{"formula": "Zn3LuCsSe5", "sg": "R3m", "xc": "r2SCAN+rVV10", "magnetic moment [μB per formula unit]": 0.00}
{"formula": "Sn4ZnMn3La2", "sg": "P-4m2", "xc": "GGA-PBEsol", "remark": "not the ground state", "magnetic moment [μB per formula unit]": 10.25}
{"formula": "CoSr2TeO6", "sg": "I4/m", "xc": "HSE06 hybrid DFT", "remark": "another spin order may be lower", "magnetic moment [μB per formula unit]": 3.0}
{"formula": "La3AsS3", "sg": "Pnma", "xc": "r2SCAN+rVV10", "magnetic moment [μB per formula unit]": 0.00}